- SiO2 (silicon dioxide) [Pna21]: optB88-vdW cell volume (Z = 4) 157.4 Å³
- AsS2 [P-3m1]: rev-vdW-DF2 unit-cell volume 60.75 Å³, number of formula units Z 1, volume per atom 20.25 Å³
- BaYCuTeS2 [Cmcm]: r²SCAN+rVV10 unit-cell volume 645.6 Å³, number of atoms in the cell 24
- Ga2AsN [P-4m2]: GGA-PBE unit-cell volume (4 atoms) 69.22 Å³
- fluorite-type CuAl2 [Fm-3m]: PET-MAD-S 1.6 (machine-learned potential) volume of the conventional unit cell 191.3 Å³, number of formula units Z 4
- BaSrZnSeO6 [F-43m]: PBEsol+U volume of the unit cell 483.5 Å³, number of formula units Z 4
- NaC12 [P6/mmm]: vdW-DF-cx unit cell volume 123.9 Å³, number of formula units Z 1
- Mg2ScSn [P4/mmm]: r²SCAN unit-cell volume 86.69 Å³, number of formula units Z 1
- Ba5Ti4O11(O2)2 [C2/m]: r²SCAN+rVV10 conventional cell volume 641.8 Å³, number of atoms in the cell 48, volume per atom 13.37 Å³
- Ti2Ni3Cu3 [R32]: r²SCAN unit cell volume (hexagonal axes) 292.3 Å³, number of formula units Z 3, volume per atom 12.18 Å³
- MgZn3S4 [Pm]: r²SCAN cell volume V (8 atoms) 162.8 Å³
- RbGeBrI2 [Cm]: GGA-PBEsol conventional cell volume (Z = 2) 388.8 Å³
- YMoO3 [Pnma]: HSE (remark: not the ground state) unit cell volume (20 atoms) 244.0 Å³
- PbGe4 [I-4m2]: GGA-PBE cell volume V 553.2 Å³, number of atoms in the cell 20
- Lu2InSn3O6 [C2/m]: HISS cell volume V (Z = 2) 387.9 Å³, volume per atom 16.16 Å³
- Sc6Ru5Ga [Immm]: r²SCAN unit cell volume 398.6 Å³, number of formula units Z 2
- In5Si [P2/m]: r²SCAN unit cell volume (Z = 1) 149.0 Å³, volume per atom 24.83 Å³
- CdZnSeTe [R3m]: Stillinger-Weber (force field) unit-cell volume (hexagonal axes) 336.8 Å³, number of formula units Z 3
- TlBi [R-3m]: PET-MAD-S 1.6 (machine-learned potential) unit cell volume (hexagonal axes) 189.8 Å³, number of atoms in the cell 6
- antifluorite Be2B [Fm-3m]: r²SCAN volume of the conventional unit cell (12 atoms) 95.52 Å³
- Ta3Ti3In2 [I4mm]: MACE-MPA-0 (machine-learned potential) volume of the unit cell 295.3 Å³, number of atoms in the cell 16
- BaPdP [P-6m2]: optB86b-vdW unit cell volume 72.12 Å³, number of atoms in the cell 3
- ZrHfSi2 [Pmmn]: GGA-PBE unit cell volume (8 atoms) 145.2 Å³, volume per atom 18.15 Å³
- TlAg3O3 [C2/c]: r²SCAN cell volume V 867.4 Å³, number of formula units Z 8, volume per atom 15.49 Å³